First-principles data

| Formula | Symmetry | Theory | Result |
|---|---|---|---|
| Rb2KCaF5 | P4/mmm | r²SCAN | m*_DOS (electrons) 0.59 m_0; effective density of states in the conduction band at 300 K 1.2e+19 cm^-3; energy distance from the lowest conduction band to the next 1.53 eV; hole DOS mass mdh 31 m_0; 300 K effective density of valence-band states NV 4.2e+21 cm^-3; energy spacing of the two uppermost valence bands 0.00 eV |
| Ra3Mo2O6N2 | R-3m, No. 166 | r²SCAN | m*_DOS (electrons) 3.0 m_0; effective density of states in the conduction band at 300 K 1.3e+20 cm^-3; energy distance from the lowest conduction band to the next 0.32 eV; valence-band hole effective mass 6.5 m_0; hole DOS mass mdh 16 m_0; 300 K effective density of valence-band states NV 1.6e+21 cm^-3 |
| Bi2SF4 | P42/mnm, No. 136 | r²SCAN | m*_DOS (electrons) 0.20 m_0; effective density of states in the conduction band at 300 K 2.2e+18 cm^-3; energy distance from the lowest conduction band to the next 0.46 eV; valence-band hole effective mass 0.43 m_0; hole DOS mass mdh 1.5 m_0; 300 K effective density of valence-band states NV 4.7e+19 cm^-3 |
| BaSrMgP2 | Cmc21 | r²SCAN+rVV10 | m*_DOS (electrons) 0.64 m_0; effective density of states in the conduction band at 300 K 1.3e+19 cm^-3; energy distance from the lowest conduction band to the next 0.62 eV; valence-band hole effective mass 0.84 m_0; hole DOS mass mdh 1.0 m_0; 300 K effective density of valence-band states NV 2.5e+19 cm^-3 |
| Cs2PdRh2S4 | Fmmm | r²SCAN+rVV10 | m*_DOS (electrons) 6.9 m_0; effective density of states in the conduction band at 300 K 4.5e+20 cm^-3; energy separation to the next conduction band of the same spin 0.02 eV; valence-band hole effective mass 2.2 m_0; hole DOS mass mdh 4.2 m_0; 300 K effective density of valence-band states NV 2.1e+20 cm^-3 |
| BaGeO3 | P-1, No. 2 | r²SCAN | m*_DOS (electrons) 0.44 m_0; effective density of states in the conduction band at 300 K 7.3e+18 cm^-3; energy distance from the lowest conduction band to the next 1.03 eV; valence-band hole effective mass 6.7 m_0; hole DOS mass mdh 9.3 m_0; 300 K effective density of valence-band states NV 7.1e+20 cm^-3 |
| RbHBrCl | Cm, No. 8 | r²SCAN+rVV10 | m*_DOS (electrons) 0.45 m_0; effective density of states in the conduction band at 300 K 7.6e+18 cm^-3; energy distance from the lowest conduction band to the next 1.46 eV; valence-band hole effective mass 2.9 m_0; hole DOS mass mdh 6.5 m_0; 300 K effective density of valence-band states NV 4.2e+20 cm^-3 |
| HfFeRuSi | F-43m, No. 216 | r²SCAN | m*_DOS (electrons) 6.0 m_0; effective density of states in the conduction band at 300 K 3.7e+20 cm^-3; energy distance from the lowest conduction band to the next 0.00 eV; valence-band hole effective mass 0.32 m_0; hole DOS mass mdh 0.65 m_0; 300 K effective density of valence-band states NV 1.3e+19 cm^-3 |
| LiHfO(PO4) | C2/c, No. 15 | r²SCAN | m*_DOS (electrons) 1.7 m_0; effective density of states in the conduction band at 300 K 5.6e+19 cm^-3; energy distance from the lowest conduction band to the next 0.24 eV; valence-band hole effective mass 0.83 m_0; hole DOS mass mdh 8.8 m_0; 300 K effective density of valence-band states NV 6.6e+20 cm^-3 |
| CrTaO4 | C2/m | r²SCAN+U | m*_DOS (electrons) 2.1 m_0; effective density of states in the conduction band at 300 K 7.8e+19 cm^-3; energy separation to the next conduction band of the same spin 0.09 eV; valence-band hole effective mass 1.6 m_0; hole DOS mass mdh 2.5 m_0; 300 K effective density of valence-band states NV 9.8e+19 cm^-3 |
| EuMgH4 | Cmc21, No. 36 | r²SCAN | m*_DOS (electrons) 0.89 m_0; effective density of states in the conduction band at 300 K 2.1e+19 cm^-3; energy separation to the next conduction band of the same spin 1.06 eV; separation between Ec↑ and Ec↓ 0.34 eV; valence-band hole effective mass 5.3 m_0; hole DOS mass mdh 4.0 m_0 |
| K3YAc2O6 | C2/m, No. 12 | r²SCAN | m*_DOS (electrons) 0.45 m_0; effective density of states in the conduction band at 300 K 7.7e+18 cm^-3; energy distance from the lowest conduction band to the next 1.07 eV; valence-band hole effective mass 3.5 m_0; hole DOS mass mdh 12 m_0; 300 K effective density of valence-band states NV 9.8e+20 cm^-3 |